Task: estimate the HSE06+D3 result for CaMnNI in Pmmn, orthorhombic.
Answer: frequency of the strongest Raman line in HSE06 491 cm⁻¹, scattering efficiency of the strongest Raman line above 50 cm⁻¹ in HSE06 838.9 10⁻⁹ per cm and steradian, scattering efficiency of all the Raman lines above 50 cm⁻¹, longitudinal ones aside, in HSE06 1915.8 10⁻⁹ per cm and steradian, share of the strongest Raman line in the spectrum's area, in HSE06 44 % and highest vibration at Γ, without the longitudinal shift, in HSE06 505 cm⁻¹